## Ag(111) [Fm-3m]/Au(111) [Fm-3m] interface
r²SCAN+rVV10 results
work of separation: 2.48 J/m²
shortest distance across: 2.89 Å
contact potential: -0.795 eV

## Sc6Co16Si7 [Fm-3m]
DFT-r2SCAN results
vibrational free energy (50 K): 44 meV/atom
vibrational free energy (100 K): 43 meV/atom
vibrational free energy (200 K): 32 meV/atom
vibrational free energy (298 K): 11 meV/atom
vibrational free energy (600 K): -93 meV/atom
vibrational free energy (1000 K): -290 meV/atom

## rhombohedral beryllium zinc sulfide Be2Zn3S5 [R3m, #160], under 10 GPa
SevenNet-0 (machine-learned potential) results
volume: 16.1 Å³ per atom

## monoclinic Al2 S2 Se2 Zn1 [C2, #5], absolute temperature 600 K
DFT-r2SCAN results
frequency below which heat is carried in 100 nm grains (50%): 56 cm-1
frequency below which heat is carried in 100 nm grains (90%): 112 cm-1

## orthorhombic CH5NTeZn [Pbca, #61]
r²SCAN+rVV10 shifted to the HSE06 gap results
refractive index at 589 nm (along a): 2.28
refractive index at 589 nm (along b): 2.09
refractive index at 589 nm (along c): 2.24

## LaCu2(0001) [P6/mmm]/MgO(100) [Fm-3m] interface
r²SCAN+rVV10 results
remark: this method failed a lab check: work of separation
work of separation: 0.835 J/m²

## NiAs-type AlAs, (10-10) slab, top layer a half layer of Al, then As
DFT-r2SCAN results
work function: 4.57 eV

## Sc2ZrAg [Fm-3m]
DFT-r2SCAN results
formation energy: 0.05 eV per atom

## orthorhombic Ge1 Te4 Zr1 [Cmc2_1, #36]
r²SCAN+D4 results
shear modulus: 18 GPa
Young's modulus: 44 GPa

## monoclinic Br5 Cl1 N2 Y4 [Cm, #8]
DFT-PBEsol results
mean electronic relative permittivity: 4.369
long-wavelength refractive index (mean over directions): 2.090

## rhombohedral zinc gallium aluminum selenide Zn3GaAlSe6 [R3, #146]
DFT-r2SCAN results
gap slope with pressure: 71.9 meV/GPa
theoretical gap slope with log volume: -3.30 eV
theoretical least direct gap slope with log volume: -3.37 eV
hydrostatic bulk modulus: 45.9 GPa

## orthorhombic barium germanide Ba3Ge5 [Cmcm, #63]
DFT-r2SCAN results
shear modulus: 25 GPa
Young's modulus: 62 GPa

## largely disordered LuPt/a-Al2O3, interfacial oxygen 4.5 nm⁻²
r²SCAN with HSE06 band edges results
remark: a learned potential made the glass; doubtful
hole barrier: 4.694 eV

## tetragonal Sc-Ti-Al compound Sc5TiAl4 [P4/mmm, #123]
DFT-r2SCAN results
nearest neighbours (Sc–Al): 2.92 Å
nearest neighbours (Sc–Ti): 3.02 Å

## Au3In [P4/mmm]
DFT-r2SCAN results
lowest optical phonon at the zone centre (negative if imaginary): 45.71 cm⁻¹

## monoclinic strontium yttrium telluride SrY2Te4 [P2/m, #10]
perturbation theory (r²SCAN) results
electronic permittivity, as AMSET was given it: 6.8

## tetragonal rubidium calcium hydride Rb2CaH4 [I4/mmm, #139]
DFT-r2SCAN results
band edge's slope at 300 K (conduction edge at a fixed lattice): -0.19 meV/K
band edge's zero point shift (conduction edge at a fixed lattice): -249 meV
band edge's shift at 300 K (conduction edge at a fixed lattice): -279 meV

## YNiSb(110) [F-43m]/AlInP2(112) [P-4m2] [zincblende (110)] interface
r²SCAN+rVV10 results
work of separation: 1.50 J/m²
shortest distance across: 2.29 Å
interface dipole: -0.957 eV

## cubic Pt-Ag compound Pt7Ag [Fm-3m, #225]
MACE-MPA-0 (machine-learned potential) results
formation energy: 0.00 eV per atom

## rhombohedral As1 Au3 S3 [R3c, #161], absolute temperature 300 K
DFT-r2SCAN results
cubic forces at classical thermal displacements percent of harmonic: 20
four phonon percent of heat carrying phonons scattering: 30
tunnelling percent of conductivity: 10

## monoclinic uranium iron hydride UFeH6 [C2/m, #12]
DFT-r2SCAN results
electron density of states mass: 8.0 m_e
effective density of conduction states at 300 K: 5.7e+20 per cm³
distance to the next conduction band of its spin: 0.10 eV
distance to the conduction bottom of the other spin: 0.83 eV
hole mass: 6.3 m_e
hole density of states mass: 8.5 m_e

## monoclinic F2 Fe1 O2 Sb1 [C2/c, #15], neutral vacancy on the O sublattice (V_O), O-rich
r²SCAN+U results
change of net moment: 0.0 μB

## tetragonal Zr-Co-Zn compound Zr5Co4Zn [P4/mmm, #123]
DFT-r2SCAN results
log moment slope with log volume: 1.42
hydrostatic bulk modulus: 128 GPa

## orthorhombic Mn1 O1 S1 Sr1 [Cmc2_1, #36]
DFT-r2SCAN results
mean electron effective mass: 0.94 electron masses